Ac3SnN [Pm-3m] by r2SCAN+rVV10 → wavelength (dip in reflectance) 390 nm, reflectance (dip in reflectance) 39 %
Cd2 Hg2 S3 Te1 [Pm, No. 6] by GGA-PBEsol → computed band gap 0.00 eV
Ba2 Ga1 In1 O5 [Imma, No. 74] by r²SCAN → elastic constant (C44) 48.7 GPa, elastic constant (C55) 54.1 GPa, elastic constant (C66) 52.2 GPa
Li2 Pb1 Te4 Th1 [P2/m, No. 10] by HSE → computed band gap 1.23 eV
B5 Na1 O9 Pb1 [P2_1/c, No. 14], substitutional Fe impurity at the Na site (FeNa) by r2SCAN with HSE06 band edges → transition level above valence band (+2/+1) 1.58 eV, transition level below conduction band (+2/+1) 4.36 eV, transition level above valence band (+1/0) 3.96 eV, transition level below conduction band (+1/0) 1.99 eV, transition level above valence band (0/-2) 5.14 eV, transition level below conduction band (0/-2) 0.81 eV
C1 P1 Ti1 V1 [P-6m2, No. 187] by r²SCAN → interband ε2 (0.5 eV) 60, interband ε2 (0.75 eV) 50, interband ε2 (1 eV) 41, interband ε2 (1.25 eV) 35, interband ε2 (1.5 eV) 29, interband ε2 (2 eV) 22
Fe8Al [I4/mmm] by r²SCAN → formation energy -0.06 eV/atom
Ba1 Ca1 Mg1 P2 [Cmc2_1, No. 36], T/K = 600 by r2SCAN+rVV10 → lattice thermal conductivity 1.5 W/(m K), isotopically pure lattice thermal conductivity 1.5 W/(m K), lattice thermal conductivity in 100 nm grains 1.2 W/(m K), lattice thermal diffusivity 0.95 mm²/s, isochoric heat capacity 1.55 MJ/(m³ K), heat capacity weighted anharmonic linewidth percent of frequency 3.5